{"compound": "MgVCo2", "space_group": "P4/mmm", "system": "(110) surface, 4.0 Å film", "method": "PBEsol+DMFT", "linear specific heat coefficient γ [mJ/(mol K²)]": 20.544}
{"compound": "Ru4CuAl3", "space_group": "P4/mmm", "method": "PBEsol+DMFT", "linear specific heat coefficient γ [mJ/(mol K²)]": 24.256}
{"compound": "La2Rh2Au", "space_group": "P2/m", "method": "PBEsol+DMFT", "linear specific heat coefficient γ [mJ/(mol K²)]": 8.490}
{"compound": "LuCu6N8", "space_group": "Fm-3m", "system": "on the lattice of LuCu6O8", "method": "PBEsol+DMFT", "linear specific heat coefficient γ [mJ/(mol K²)]": 37.23}